DFT results

In experiments on NbTe2 (C2/m), the Sommerfeld coefficient is 3 mJ/(mol K²). With PBEsol+DMFT, we obtain for NbTe2 (space group R3m) a Sommerfeld coefficient γ of 9.072 mJ/(mol K²).
With PBEsol+DMFT, we obtain for Ru₃Ni₂Co₂ (space group R3̄m) a Sommerfeld coefficient γ of 56.588 mJ/(mol K²).
Calculations on Ti₂TaC (space group P6₃/mmc) (under an applied pressure of 20 GPa) with PBEsol+DMFT yield a Sommerfeld coefficient γ of 8.944 mJ/(mol K²).
With PBEsol+DMFT, we obtain for PdNi5Te8 (space group F-43m) a Sommerfeld coefficient γ of 27.59 mJ/(mol K²).
With PBEsol+DMFT, we obtain for Sc₃Ru₄Sb (space group R3̄m) a Sommerfeld coefficient γ of 12.432 mJ/(mol K²).
Calculations on Ni4Cu3 (space group I4/mmm) (+1.5% biaxial strain in the (001) plane) with PBEsol+DMFT yield a Sommerfeld coefficient γ of 65.835 mJ/(mol K²).
With PBEsol+DMFT, we obtain for SrNi₂Si₂N (space group I4/mmm) (uniaxial [100] strain of +2%) a Sommerfeld coefficient γ of 5.514 mJ/(mol K²).
Calculations on PdCo₂Ge₂(100) surface (space group P4/mbm) (film thickness 10.2 Å) with PBEsol+DMFT yield a Sommerfeld coefficient γ of 22.130 mJ/(mol K²).
Calculations on TiCoIrPt (space group P4₂22) with PBEsol+DMFT yield a Sommerfeld coefficient γ of 50.68 mJ/(mol K²).
With PBEsol+DMFT, we obtain for TiSi (space group C2/c) a Sommerfeld coefficient γ of 1.896 mJ/(mol K²).
With PBEsol+DMFT, we obtain for CdRh2In (space group Fm-3m) a Sommerfeld coefficient γ of 4.300 mJ/(mol K²).
Calculations on CoGe (space group Pnma) with PBEsol+DMFT yield a Sommerfeld coefficient γ of 5.416 mJ/(mol K²).
Calculations on Ir₇Ni (space group Fm3̄m) (uniaxial [110] strain of +3%) with PBEsol+DMFT yield a Sommerfeld coefficient γ of 38.304 mJ/(mol K²).
Calculations on BaRuO₃ (space group P6₃mc) (ε_biax = -1.5% in the (101̄0) plane) with PBEsol+DMFT yield a Sommerfeld coefficient γ of 27.845 mJ/(mol K²).
With PBEsol+DMFT, we obtain for BaMn₂NAs (space group I4mm) a Sommerfeld coefficient γ of 79.15 mJ/(mol K²).
With PBEsol+DMFT, we obtain for ScIrNiGe₂ (space group I4̄m2) a Sommerfeld coefficient γ of 9.835 mJ/(mol K²).
With PBEsol+DMFT, we obtain for the (001) surface of Ni5GeAs2 (space group Immm) (5.6 Å film) a Sommerfeld coefficient γ of 31.800 mJ/(mol K²).
With PBEsol+DMFT, we obtain for TiZn₆ (space group R3̄m) a Sommerfeld coefficient γ of 9.793 mJ/(mol K²).
Calculations on Ni₂Co₃RuSi₄ (space group P2/m) with PBEsol+DMFT yield a Sommerfeld coefficient γ of 16.50 mJ/(mol K²).
Calculations on Nb5Mo4Fe (space group P4/mmm) with PBEsol+DMFT yield a Sommerfeld coefficient γ of 19.30 mJ/(mol K²).
With PBEsol+DMFT, we obtain for La3LuCo4Sn2 (space group Amm2) a Sommerfeld coefficient γ of 33.66 mJ/(mol K²).
Calculations on Y₂Mo₂O₇ (space group Fd3̄m) (uniaxial [001] strain of -0.8%) with PBEsol+DMFT yield a Sommerfeld coefficient γ of 138.1 mJ/(mol K²).
Calculations on Co2In3 (space group P-3m1) with PBEsol+DMFT yield a Sommerfeld coefficient γ of 23.740 mJ/(mol K²).
Calculations on Ti4PtLi (space group P4/mmm) with PBEsol+DMFT yield a Sommerfeld coefficient γ of 9.414 mJ/(mol K²).